Simulation summary

Crystal & Space group & Method & 4p-projected electron count per Br site in the occupied bands & Occupied Br 4p band centre relative to the VBM [eV] \\
\hline
KTlAl2Br8 & R-3 & r²SCAN+rVV10 & 5.4 & -1.22 \\